Q: What does RPBE give for the (0001) face of Ga2GeNi2 (P-3m1, #164)?
A: The DFT-RPBE adsorption energy E_ads of C is 3.20 eV, the CH3 adsorption energy (RPBE) is 0.60 eV and the RPBE ΔΔE_ads (C − CH3) is 2.60 eV.